r²SCAN run on BaGe3Ir (space group No. 107) finished: compression modulus = 90 GPa